First-principles data

compound & symmetry & theory & magnetization M [Bohr magnetons per atom] \\
\hline
RuCo₂Cu & I-4m2 & rev-vdW-DF2 & 1.11 \\
CoNi₇B₄ & Amm2 & v2-sregTM & 0.09 \\
YCo₂GeC & Cmcm & r²SCAN & 0.00 \\
Rb₃Bi₂NpSe₆ & C2/m & r²SCAN+rVV10 & 0.00 \\
Sc₆CuP₂ & P-62m & r²SCAN & 0.61 \\
ZrSn₃ & Pm-3m & r²SCAN+rVV10 & 0.00 \\
TlAgHg₂S₄ & Pmn2₁ & r²SCAN+rVV10 & 0.00 \\
CrHfPt6 & P4/mmm & r²SCAN & 0.43 \\
Sb₂TeSe₂ & R3m & rev-vdW-DF2 & 0.00 \\
Ce₂Al₇ & Imma & r²SCAN & 0.00 \\
Rb₃RhCl₇ & P4/mbm & r²SCAN+rVV10 & 0.00 \\
Ba₉Ga₄ & I4/m & r²SCAN & 0.04 \\